formula; space group; theory; result
BiGeSBr3; P3m1; r2SCAN+D4; heat of formation -0.6 eV atom⁻¹
RbWO2F2; P4/mmm; r2SCAN+rVV10; "D_calc 6.00 g/cc; formation energy with respect to competing phases 34 meV/atom; cohesive energy 5.48 eV atom⁻¹; density of states at the Fermi level 0.12 per eV per atom"
Sn2(BO3)Cl; P321; PBE; "D_calc 4.12 g/cc; formation energy with respect to competing phases -20 meV/atom; cohesive energy 4.99 eV atom⁻¹"
TlCuZr2Se4 (thallium copper zirconium selenide); R3m; r2SCAN; heat of formation -1.1 eV atom⁻¹
CuScS2 (copper scandium sulfide); P3m1; r2SCAN; "effective electron mass mn* in the direction of lowest mass 0.805 m₀; maximum directional electron effective mass 1.002 m₀; conduction-band density of states effective mass 2.227 m₀; splitting between the lowest and next conduction bands at the conduction band minimum 1.68 eV; smallest principal effective mass of holes 0.778 m₀; hole effective mass in the heaviest direction 0.885 m₀"
Mn2TiMoO6 (manganese titanium molybdenum oxide); P1; r2SCAN+U; "largest atomic magnetic moment 4.14 μB; spontaneous magnetization 0.00 T; FM stabilisation energy against the most favourable competing order -41.6 meV per magnetic atom"
solid solution of 50 mol% GaP in GaAs, Be-doped at a level of 10^18.5 cm⁻³, grown under hydrogen (10^−3.5 bar, 480 °C, anion share 0.6) and thermally annealed at 350 °C; -; r2SCAN; "log10 of the free hole concentration p in cm⁻³ 18.49; thermodynamic supersaturation -0.348 eV"
Sr2NiH6 (strontium nickel hydride); I4/mmm; r2SCAN; "largest atomic magnetic moment 1.03 μB; spontaneous magnetization 0.00 T; FM stabilisation energy against the most favourable competing order -163.7 meV per magnetic atom"